Simulation summary

At the r2SCAN level, intermetallic Sc₃TaCo₄ in Pmmm, #47 shows a mean atomic volume of 15 Å³ per atom.

According to r²SCAN with spin–orbit coupling, C₁₈H₁₄MnN₈O₄ in P1̄, #2 has a spin magnetisation of 0.11 T.

At the r2SCAN level, intermetallic TaRh₂Cu in Fm3̄m, #225 shows an ωp of 3.48 eV, a vF,rms of 5.24 ×10⁵ m/s and a ρ0 × λ of 23.4 ×10⁻¹⁶ Ω m².

At the r2SCAN level, intermetallic SrAu₂GaAl in P4/nmm, #129 shows a stiffness coefficient c11 of 121 GPa, a stiffness coefficient c12 of 38.0 GPa, a stiffness coefficient c13 of 71.7 GPa, a stiffness coefficient c33 of 105 GPa, a stiffness coefficient c44 of 26.3 GPa and a stiffness coefficient c66 of 20.4 GPa.

At the r2SCAN level, intermetallic MgNiGa₄ in Cmcm, #63 shows a σ_abs/V for a small spherical nanoparticle in water at λ = 400–700 nm of 9.5 μm²/μm³ and a σ_abs/V for a small spherical nanoparticle in water at λ = 700–1350 nm of 3.1 μm²/μm³.

According to r2SCAN, Ag6Zn3Ga2 in P-1 has a product of resistivity and electron mean free path along the least favourable axis of 18.0 ×10⁻¹⁶ Ω m².

At the r2SCAN level, P in dilute solid solution in A15 trivanadium silicide (remark: it replaces Si) shows a dissolution enthalpy under solute-saturated conditions of 0.09 eV and a volume change of -2.4 Å³ per solute atom.

According to r2SCAN, the (001) surface of La14MgIn in P4/mmm (ending in 4 La over 4 La and La2MgIn) has a work function Φ of 2.8 eV.